Computed values

At the r²SCAN+rVV10 level, Cu2CoSe3 (space group P-3m1) shows a density ρ of 6.59 g/cm3, an energy relative to competing phases of 76 meV/atom, a cohesive energy of 3.78 eV atom⁻¹ and a DOS(EF) of 0.34 per eV per atom. At the r²SCAN+rVV10 level, CoGaNbS5 (space group P2_1/m) shows a density ρ of 4.17 g/cm3, a cohesive energy of 4.61 eV atom⁻¹ and a DOS(EF) of 0.108 per eV per atom. At the DFT (r2SCAN) level, Ti6Cr6SnGe5 (space group P-62m) shows a density ρ of 6.36 g/cm3, an energy relative to competing phases of 88 meV/atom, a cohesive energy of 4.34 eV atom⁻¹ and a DOS(EF) of 0.45 per eV per atom. According to DFT (r2SCAN), Ca2Co2Rh3B4 (space group Fmmm) has a density ρ of 6.44 g/cm3, an energy relative to competing phases of 41 meV/atom, a cohesive energy of 5.47 eV atom⁻¹ and a DOS(EF) of 0.35 per eV per atom. According to revTPSS, Ti2Mn3Sb (space group P-3m1) has a density ρ of 7.82 g/cm3 and a DOS(EF) of 0.44 per eV per atom. According to DFT (r2SCAN), Ce3HfSb5 (space group P6_3/mcm) has a density ρ of 8.02 g/cm3, an energy relative to competing phases of -22 meV/atom, a cohesive energy of 4.57 eV atom⁻¹ and a DOS(EF) of 0.55 per eV per atom. According to r²SCAN+U, NiMoO3 (space group Cmcm) has a density ρ of 6.55 g/cm3 and an energy relative to competing phases of 11 meV/atom. At the r²SCAN+rVV10 level, Na2MgTe2 (space group Ibam) shows a density ρ of 3.53 g/cm3, an energy relative to competing phases of 15 meV/atom and a cohesive energy of 2.89 eV atom⁻¹. According to DFT (r2SCAN), PbAu2GeO4 (space group I222) has a density ρ of 9.284 g/cm3, an average distance from each atom to its closest neighbor of 1.958 Å, a length of lattice vector a of 5.667 Å, a lattice parameter b of 6.645 Å, a c lattice constant of 7.008 Å and a ⟨dNN⟩ (Au site, 4-fold coordination) of 2.439 Å. At the DFT (r2SCAN) level, dicobalt boride (Co2B) (space group I4/mcm) shows a density ρ of 8.29 g/cm3, an energy relative to competing phases of 11 meV/atom, a cohesive energy of 5.40 eV atom⁻¹ and a DOS(EF) of 0.41 per eV per atom. When Co2B (I4/mcm) is measured, the density is 8.1 g/cm³. According to r²SCAN+rVV10, AuSnO(BO3) (space group Pnma) has a density ρ of 7.07 g/cm3, an energy relative to competing phases of 233 meV/atom and a cohesive energy of 5.11 eV atom⁻¹. At the DFT (r2SCAN) level, Fe8Ni (space group C2/m) shows a density ρ of 8.03 g/cm3, an energy relative to competing phases of -4 meV/atom, a cohesive energy of 4.71 eV atom⁻¹ and a DOS(EF) of 0.35 per eV per atom.